Q: What does rVV10 give for a 2D form of trigonal Ac2SiBr2 (space group P-3m1, trigonal) (2-layer stack)?
A: The energy of cleavage is 0.28 J m⁻².

Q: What does rVV10 give for a 2D form of trigonal Al2Se3 (space group P3m1, trigonal) (2-layer stack)?
A: The energy of cleavage is 0.50 J m⁻².

Q: What does rVV10 give for a 2D form of triclinic CuAsO2 (space group P-1, triclinic) (1 ML)?
A: The energy of cleavage is 0.38 J m⁻².

Q: What does rVV10 give for a 2D form of monoclinic Mo4ReS8Se2 (space group Cm, monoclinic) (1 ML)?
A: The energy of cleavage is 0.47 J m⁻².